First-principles data

MnNiIr2 [I-4m2]; r²SCAN; N_3d(EF) of Mn in states/(eV·Mn atom): 0.56; N_3d(EF) of Ni in states/(eV·Ni atom): 1.02; N_5d(EF) of Ir in states/(eV·Ir atom): 1.23